First-principles data

Q: What does r²SCAN give for Rb3NbSe3Te in No. 160?
A: The volume of the conventional unit cell (hexagonal axes) is 910.2 Å³ and the number of atoms in the cell is 24.

Task: estimate the PBEsol result for HgMg3TeSe3 in No. 38.
Answer: volume of the conventional unit cell 453.4 Å³, number of formula units Z 2 and volume per atom 28.34 Å³

Task: estimate the PET-MAD-S 1.6+D3(BJ) (machine-learned potential) result for BaCd2P2 in P-3m1.
Answer: volume of the conventional unit cell (Z = 1) 126.2 Å³

Q: What does SevenNet-0 (machine-learned potential) give for PdPb2 in I4/mcm?
A: The volume of the conventional unit cell is 293.0 Å³, the number of formula units Z is 4 and the volume per atom is 24.42 Å³.

Task: estimate the PBEsol result for Sn6S5Se in P-3m1.
Answer: volume of the conventional unit cell (12 atoms) 288.5 Å³

Task: estimate the PBEsol result for NaLiHSiB3O8 in No. 14.
Answer: volume of the conventional unit cell (Z = 4) 595.8 Å³

Q: What does r²SCAN give for TiPtP2Cl2 in P2/m?
A: The volume of the conventional unit cell is 119.1 Å³ and the number of atoms in the cell is 6.

Task: estimate the PBEsol result for KAsN2 in No. 227.
Answer: volume of the conventional unit cell 521.7 Å³ and number of atoms in the cell 32

Task: estimate the EAM (force field) result for FeCoNi2 in No. 51.
Answer: volume of the conventional unit cell (Z = 2) 89.21 Å³ and volume per atom 11.15 Å³

Task: estimate the PET-OMat-S (machine-learned potential) result for ZnPbH6 in No. 166.
Answer: volume of the conventional unit cell (hexagonal axes, Z = 3) 226.9 Å³ and volume per atom 9.454 Å³

Task: estimate the HSE06 result for Mg4ZnCd3Al4 in No. 215.
Answer: volume of the conventional unit cell 263.6 Å³ and number of formula units Z 1

Task: estimate the HSEsol result for chalcopyrite ZnSnP2 in No. 122.
Answer: volume of the conventional unit cell (Z = 4) 354.7 Å³

Q: What does rMS-RPBEl give for Ni2Pt in P-3m1?
A: The volume of the conventional unit cell (Z = 1) is 37.23 Å³.

Q: What does HSE06 give for Cu2MgIn2S5 in Cm?
A: The volume of the conventional unit cell is 436.0 Å³, the number of formula units Z is 2 and the volume per atom is 21.80 Å³.

Q: What does PET-MAD-S 1.6 (machine-learned potential) give for BaPtH2 in No. 166?
A: The volume of the conventional unit cell (hexagonal axes, Z = 3) is 221.1 Å³.

Q: What does r²SCAN give for Th4PaPt4Cd in No. 83?
A: The volume of the conventional unit cell (10 atoms) is 246.5 Å³.